DFT results

[HSE06 hybrid DFT] rhombohedral NpHICl [R3m]: calculated VBM–CBM gap = 3.46 eV
[r2SCAN meta-GGA] rhombohedral ordered HgS₀.₆Se₀.₂Te₀.₂ [R3m]: calculated VBM–CBM gap = 0.00 eV
[HSE06 hybrid DFT] monoclinic ordered Cd₀.₂₅Hg₀.₂₅Zn₀.₅Te [Pm]: calculated VBM–CBM gap = 1.35 eV
[HISS] trigonal Au₂CrO₂ [P3̄m1], biaxially strained by +1% in the (0001) plane, cell otherwise fixed: calculated VBM–CBM gap = 0.00 eV
[r2SCAN meta-GGA] monoclinic NbO₂ [P2₁/c]: calculated VBM–CBM gap = 0.00 eV; vs experimental value: NbO2 (I41/a): band gap 0.88 eV
[r2SCAN meta-GGA] tetragonal TiWAl₆ [P4/mmm]: calculated VBM–CBM gap = 0.00 eV
[HSE06 hybrid DFT] triclinic Sr₂TlInBr₅Cl [P1]: calculated VBM–CBM gap = 4.39 eV
[HISS] tetragonal MnFe₂Co₃ [P4/mmm], +2.4% equibiaxial strain in (110): calculated VBM–CBM gap = 0.00 eV
[HSE06 hybrid DFT] cubic Rb₂TlSbBr₆ [Fm3̄m]: calculated VBM–CBM gap = 1.25 eV
[DFT (PBEsol)] L12 NbRu₃, +2.4% [110] uniaxial strain, lateral dimensions fixed: calculated VBM–CBM gap = 0.00 eV; vs experimental value: unstrained NbRu3 (phase not stated): band gap 0 eV (a metal, no gap)
[DFT-LDA] tausonite (SrTiO₃), [110], [001] shear strain component = +1.12%: calculated VBM–CBM gap = 1.75 eV; vs experimental value: unstrained SrTiO3 (Pm-3m): band gap 3.2 eV (298 K)
[HSE06 hybrid DFT] In2Hf2O7 [C2/m]: calculated VBM–CBM gap = 4.27 eV